InRhTiO$_{5}$ (space group P2$_{1}$/c, No. 14) by DFT (r2SCAN) → ΔE$_{f}$ -2.1 eV per atom
LaDyCu$_{2}$Si$_{2}$ (space group P$\bar{3}$m1, No. 164) by SevenNet-0 (machine-learned potential) → ΔE$_{f}$ -0.7 eV per atom
Cs2ZnTiS4 (space group Fddd, orthorhombic) by HSEsol → ΔE$_{f}$ -1.4 eV per atom
columbite-(Mn) (manganese(II) niobate) by HSEsol → ΔE$_{f}$ -2.7 eV per atom